Re3BC (P-3m1)
functional: r²SCAN
volume of the conventional unit cell: 111.0 Å³
number of formula units Z: 2

gamma-FeO(OH) (Cmc2_1)
functional: r²SCAN
volume of the conventional unit cell (16 atoms): 147.8 Å³
volume per atom: 9.240 Å³

Al2NP (R3m)
functional: MACE-MPA-0+D3(BJ) (machine-learned potential)
volume of the conventional unit cell (hexagonal axes): 176.7 Å³
number of formula units Z: 3
volume per atom: 14.73 Å³

InSe (P6_3/mmc)
functional: r²SCAN+D4
volume of the conventional unit cell: 100.2 Å³
number of formula units Z: 2

Th3Ni4Sb4 (I-42m)
functional: r²SCAN
volume of the conventional unit cell (Z = 2): 538.6 Å³

BaNiO2 (I2_12_12_1)
functional: r²SCAN+U
volume of the conventional unit cell: 265.9 Å³
number of formula units Z: 4

AgCdCr2O8 (C2/m)
functional: r²SCAN+U
volume of the conventional unit cell: 341.0 Å³
number of formula units Z: 2

theta-TaN (P-6m2)
functional: GGA-PBEsol
volume of the conventional unit cell: 21.26 Å³
number of formula units Z: 1

dolomite CaMgC2O6 (R-3)
functional: GGA-PBEsol
volume of the conventional unit cell (hexagonal axes): 318.7 Å³
number of atoms in the cell: 30

CsSnBr3 (C2/m)
functional: r²SCAN+rVV10
volume of the conventional unit cell: 1118 Å³
number of formula units Z: 6

TiCoPd (C2/m)
functional: r²SCAN
volume of the conventional unit cell: 166.7 Å³
number of formula units Z: 4
volume per atom: 13.89 Å³

WTiSiGe3 (Cm)
functional: r²SCAN
volume of the conventional unit cell: 180.1 Å³
number of atoms in the cell: 12

SiGe (Cm)
functional: PET-OMat-S (machine-learned potential)
volume of the conventional unit cell: 351.3 Å³
number of formula units Z: 8

NiCuTe (F-43m)
functional: r²SCAN+SOC
volume of the conventional unit cell (Z = 4): 197.7 Å³

Zr8NiPdGa2 (P422)
functional: MACE-MPA-0 (machine-learned potential)
volume of the conventional unit cell (Z = 1): 240.5 Å³

In4Te3 (R-3m)
functional: GGA-PBEsol
volume of the conventional unit cell (hexagonal axes): 619.7 Å³
number of atoms in the cell: 21